Computed values

Mg$_{3}$Nb$_{2}$O$_{8}$ (C2/m, no. 12) by SevenNet-l3i5 (machine-learned potential) -> volume of the conventional unit cell 319.2 Å³, number of formula units Z 2
BaNiS3 (P63/mmc) by hybrid DFT (HSE06) -> volume of the conventional unit cell (10 atoms) 216.8 Å³
alpha-ThC2 (C2/c) by rev-vdW-DF2 -> volume of the conventional unit cell 185.0 Å³, number of atoms in the cell 12
Ti$_{2}$FeCoSb$_{2}$ (I$\bar{4}$2d, no. 122) by DFT (PBE) -> volume of the conventional unit cell (Z = 4) 415.7 Å³
LiNbO3-type ZnSnO3 (R3c) by r²SCAN+rVV10 -> volume of the conventional unit cell (hexagonal axes, Z = 6) 334.5 Å³
As4S4TeSe (Imm2) by DFT-LDA (remark: doubtful: it relaxed to a cell whose proportions differ from the given one's by over 8%) -> volume of the conventional unit cell 469.8 Å³, number of formula units Z 2
RbSrBi (P4/nmm, no. 129) by DFT (r2SCAN) -> volume of the conventional unit cell 288.6 Å³, number of atoms in the cell 6
AgMg$_{3}$GaTe$_{5}$ (C222, no. 21) by r²SCAN+rVV10 -> volume of the conventional unit cell 1283 Å³, number of atoms in the cell 40
SrAu$_{3}$Ni$_{2}$ (P6/mmm, no. 191) by hybrid DFT (HSE06) -> volume of the conventional unit cell 112.4 Å³, number of atoms in the cell 6
rutile TaO2 (P42/mnm) by DFT (PBE) -> volume of the conventional unit cell (Z = 2) 72.00 Å³, volume per atom 12.00 Å³
VW$_{2}$C$_{2}$N (Amm2, no. 38) by DFT (r2SCAN) -> volume of the conventional unit cell (Z = 2) 118.1 Å³
BaNi (P63/mmc) by r²SCAN+rVV10 -> volume of the conventional unit cell 255.2 Å³, number of formula units Z 4, volume per atom 31.90 Å³
NaHg$_{2}$GaSe$_{3}$S (Cm, no. 8) by DFT (r2SCAN) -> volume of the conventional unit cell 434.6 Å³, number of atoms in the cell 16
Heusler Ni2TiGa (Fm-3m) by vdW-DF-cx -> volume of the conventional unit cell 197.8 Å³, number of formula units Z 4
Nb$_{2}$CSTe (Cm, no. 8) by vdW-DF2 -> volume of the conventional unit cell (Z = 2) 196.0 Å³, volume per atom 19.60 Å³
SrLaAuS$_{3}$ (Cmcm, no. 63) by MACE-MPA-0 (machine-learned potential) -> volume of the conventional unit cell (24 atoms) 600.2 Å³